## MgSnN2 [Pna21, no. 33], interstitial Zn atom
DFT-r2SCAN results
remark: with one Mg atom pushed out of its site
binding energy of one added Zn atom: -4.35 eV
voltage for one added Zn atom: -2.17 V
volume that one added Zn atom takes up: 15.1 Å³